DFT results

Calculations on hP12-WB2 (P63/mmc) (at 300 K) with r²SCAN yield a third-order anharmonic force in classically sampled thermal configurations as a percent of the harmonic force of 13, a percentage contribution of four-phonon processes to the scattering of heat-carrying phonons of 3 and a percentage of lattice thermal conductivity from wave-like tunnelling of 0.00. With r²SCAN, we obtain for ussingite (Na2AlSi3O8(OH)) (at a temperature of 300 K) a third-order anharmonic force in classically sampled thermal configurations as a percent of the harmonic force of 14, a percentage contribution of four-phonon processes to the scattering of heat-carrying phonons of 20 and a percentage of lattice thermal conductivity from wave-like tunnelling of 30.